Calculations on the (101) facet of Zr2Pt2GaBi (I-42d) (Pt-terminated, with ZrBi beneath and, on the other side, ZrBi-terminated, with Pt beneath) with r2SCAN meta-GGA yield a mean specific surface energy of 1.61 J/m2, an occupied surface-state level above the bulk VBM of 0.27 eV, a depth of empty surface states below the conduction band minimum of 0.54 eV and an average isotropic surface stress (positive = tensile) of 1.9 N/m.

With r2SCAN meta-GGA, we obtain for the (001) facet of CoNiAs4 (P2/m) (As-terminated, with Co beneath and, on the other side, As-terminated, with Ni beneath) a mean specific surface energy of 1.30 J/m2 and an average isotropic surface stress (positive = tensile) of 0.8 N/m.